crystal; space group; theory; volume of the unit cell [Å³]; number of atoms in the cell; volume per atom [Å³]
Mg4SSeTe2; P3m1; PET-OMat-S (machine-learned potential); 235.8; 8; 29.48